First-principles data

* BiNiZr₂ (P2₁/m): r²SCAN free-carrier plasma frequency 2.61 eV, rms electron group velocity at E_F 2.87 ×10⁵ m/s, ρ_0 × λ 21.8 ×10⁻¹⁶ Ω m², minimum unscreened plasma frequency 1.70 eV, maximum plasma frequency 3.41 eV, ρ × λ (best axis) 13.0 ×10⁻¹⁶ Ω m²
* B₄CrTa (P6/mmm): r²SCAN free-carrier plasma frequency 3.67 eV, rms electron group velocity at E_F 4.73 ×10⁵ m/s, ρ_0 × λ 19.7 ×10⁻¹⁶ Ω m², minimum unscreened plasma frequency 3.33 eV, maximum plasma frequency 3.83 eV, ρ × λ (best axis) 18.0 ×10⁻¹⁶ Ω m²